Computed values

DFT-r2SCAN gives Sc4HfGa5 intermetallic [P4/mmm, no. 123] a field gradient Vzz (Hf) of 11.3 ×10²¹ V/m², a field gradient's asymmetry (Hf) of 0.00, a quadrupole coupling size (Hf) of 919 MHz and a highest NQR line (Hf) of 197 MHz. r2SCAN+rVV10 gives the sodium beryllium telluride Na2BeTe2 [Ibam, no. 72] a volume of 26.0 Å³/atom. DFT-PBEsol gives Ta7W intermetallic [Cmmm, no. 65] (uniaxially strained by +1% along [100]) a volume of 17.4 Å³/atom. DFT-r2SCAN gives the strontium osmium oxide SrOsO5 [Cc, no. 9] a hole mass (at 3° from the normal to the bc plane) of 3.2 m_e, a hole mass (at 3° from c) of 16 m_e and a hole mass (along b) of 33 m_e. r2SCAN with HSE06 band edges predicts that a vacant O site in K2Cd(SeO3)2 [R-3m, no. 166] has a transition level above valence band (+1/0) of 2.24 eV and a transition level below conduction band (+1/0) of 3.23 eV. r2SCAN+rVV10 predicts that C12H4B2Br2Cl4 [C2/c, no. 15] has a field gradient Vzz (B) of 3.58 ×10²¹ V/m², a field gradient's asymmetry (B) of 0.86, a quadrupole coupling size (B) of 3.52 MHz, a highest NQR line (B) of 1.96 MHz, a field gradient Vzz (Br) of 39.2 ×10²¹ V/m² and a field gradient's asymmetry (Br) of 0.60. r2SCAN+SOC gives mobile electrons in stannite-type Cu2HgGeS4 (remark: The undoped crystal's own electrons and holes change the coefficient by 10 μV/K or more up to 10¹⁸ per cm³ at 600 K and up to 10¹⁹ at 900 K, and the second set's often at heavier doping and lower temperature too. Those values hang on the gap, and on giving electrons and holes the same relaxation time. r2SCAN usually makes a gap too narrow. HSE06 gives these bands a gap of 1.09 eV) a Seebeck coefficient at 600 K (doping 1e+18 per cm³) of -206 μV/K, a Seebeck coefficient at 600 K (doping 1e+19 per cm³) of -136 μV/K and a Seebeck coefficient at 600 K (doping 1e+20 per cm³) of -71 μV/K. DFT-r2SCAN gives the iron cobalt silicide Fe2Co3Si [Cmmm, no. 65] a wavelength (dip in reflectance) of 570 nm and a reflectance (dip in reflectance) of 49 %. DD-RSH-CAM gives Si substituting for Al in delafossite CuAlO2 [R-3m, no. 166] a transition level above valence band (+1/0) of 4.22 eV, a transition level below conduction band (+1/0) of 0.12 eV, a transition level above valence band (0/-1) of 4.31 eV and a transition level below conduction band (0/-1) of 0.03 eV. DFT-r2SCAN gives the yttrium bismuth oxide Y2BiO2 [I4/mmm, no. 139] (uniaxially strained by +3% along [100]) a lowest optical phonon at the zone centre (negative if imaginary) of 55.78 cm⁻¹. r2SCAN+rVV10 shifted to the HSE06 gap gives Cs2Rb2OI2 [I4/mmm, no. 139] a refractive index at 589 nm (across c) of 1.74 and a refractive index at 589 nm (along c) of 1.84. DFT-r2SCAN gives CaRhIrSi2 [I-4m2] a plasma frequency of 4.58 eV, a rms Fermi velocity of 7.21 ×10⁵ m/s, a resistivity times mean free path of 17.1 ×10⁻¹⁶ Ω m², a lowest plasma frequency of 4.17 eV, a highest plasma frequency of 5.32 eV and a resistivity times mean free path along best axis of 13.7 ×10⁻¹⁶ Ω m². DFT-r2SCAN predicts that the sodium iron selenide Na3FeSe3 [P21/c, no. 14] has a mean field temperature of 648 K, a Curie Weiss temperature of -711 K, a magnon bandwidth of 25 meV and a fastest magnon speed of 13 km/s. MACE-MPA-0 (machine-learned potential) predicts that MnAl2GeO6 [R3, no. 146] (at the lattice parameters of MnAl2SnO6) has an elastic constant C44 of 57.14 GPa, a Poisson's ratio (Hill average) of 0.292, a longitudinal speed of sound in a polycrystal of 7.473 km/s, a transverse speed of sound in a polycrystal of 4.047 km/s and an elastic Debye temperature of 614.4 K. HSE06+SOC predicts that the junction between In0.3125Ga0.6875As0.125Sb0.875 and AlSb, strained to GaSb (001) has an electron barrier from the first layer into the second of 0.688 eV, a hole barrier from the first layer into the second of 0.435 eV, a computed first layer's gap of 0.333 eV and a computed second layer's gap of 1.46 eV. r2SCAN+rVV10 gives C11H13N5NiOS4 [P21, no. 4] an energy above hull of 189 meV/atom, a cohesive energy of 4.67 eV/atom and a density of 1.81 g/cm³. PBE0 predicts that N on O's site next to W on In's site in InGaZnO4 [P2/m] (an ordered alloy) has a transition level above valence band (+2/+1) of 2.83 eV. DFT-HSE06 predicts that C11H11NO4S [P-1, no. 2] has a computed least direct gap of 3.31 eV and a computed band gap with spin-orbit coupling of 3.27 eV. optB88-vdW predicts that RuCu3Al5 intermetallic [I-4m2, no. 119] has a density of states within about 0.2 eV of the Fermi level of 0.458 states/eV per atom. r2SCAN+rVV10 with HSE06 band edges gives the BeO(0001)A/LaGaO3(110) heterojunction a valence offset (film less substrate) of -3.48 eV and a conduction offset (film less substrate) of 0.61 eV. DFT-PBEsol predicts that a (11-20) slab of chromium nitride CrN2 [P-6m2, no. 187] (6.7 Å thick film) has a magnetic moment of 0.26 μB/atom. r2SCAN+rVV10 with HSE06 band edges predicts that interstitial Ge in K2GeAs2 [Ibam] has a transition level above valence band (+2/+1) of 0.33 eV, a transition level below conduction band (+2/+1) of 1.24 eV, a transition level above valence band (+1/0) of 0.66 eV, a transition level below conduction band (+1/0) of 0.91 eV, a transition level above valence band (0/-1) of 1.08 eV and a transition level below conduction band (0/-1) of 0.50 eV. r2SCAN+U gives the sodium cobalt oxide Na5Co2O5 [C2/c, no. 15] an energy above hull of 4 meV/atom and a density of 3.17 g/cm³. DFT-r2SCAN predicts that Cd2Zn3Se4Te [R3m, no. 160] (at the lattice parameters of Mg2Zn3Se4Te) has a lowest optical phonon at the zone centre (negative if imaginary) of 17.82 cm⁻¹. r2SCAN+rVV10 predicts that Tl2In2SnI6 [C2/m] has a mean Bader charge (Tl) of 0.58 e, a mean Bader charge (In) of 0.63 e, a mean Bader charge (Sn) of 0.98 e and a mean Bader charge (I) of -0.57 e. DFT-r2SCAN predicts that Sr3Lu4O9 [R3] (at 300 K) has a median free path (heat carriers) of 79 nm, a median speed (heat carriers) of 2.6 km/s and a median lifetime (heat carriers) of 20 ps. DFT-r2SCAN predicts that HfTi3Cu2 intermetallic [P4mm, no. 99] has a field gradient Vzz (Hf) of -8.26 ×10²¹ V/m², a field gradient's asymmetry (Hf) of 0.00, a quadrupole coupling size (Hf) of 673 MHz and a highest NQR line (Hf) of 144 MHz. DFT-r2SCAN gives the gold antimonide Au3Sb2 [P-3m1, no. 164] a states at Fermi level with spin-orbit coupling of 0.48 per eV per atom. DFT-r2SCAN gives the lithium zinc germanide Li2ZnGe [F-43m, no. 216] an elastic constant (C11) of 95.1 GPa, an elastic constant (C12) of 37.1 GPa and an elastic constant (C44) of 69.1 GPa. r2SCAN+U gives the lithium nickel oxide Li2NiO3 [C2/m, no. 12] (for T = 600 K) a lattice thermal conductivity (a) of 6.8 W/(m K), a lattice thermal conductivity (b) of 6.4 W/(m K) and a lattice thermal conductivity (c) of 4.1 W/(m K). DFT-PBEsol gives MgCo2In intermetallic [Fm-3m, no. 225] a lowest optical phonon at the zone centre (negative if imaginary) of 178.5 cm⁻¹. r2SCAN with HSE06 band edges predicts that the O self-interstitial in Rh2O3(II) has a transition level above valence band (+2/0) of 0.77 eV, a transition level below conduction band (+2/0) of 1.77 eV, a transition level above valence band (0/-2) of 2.36 eV and a transition level below conduction band (0/-2) of 0.18 eV.